Computed values

revPBE gives tetragonal ordered ZnTe0.5Se0.5 in P-4m2 (remark: doubtful: it includes the strain energy of another functional's geometry) an enthalpy of mixing ΔH_mix from the F-43m end members ZnSe and ZnTe of 25.57 meV/atom.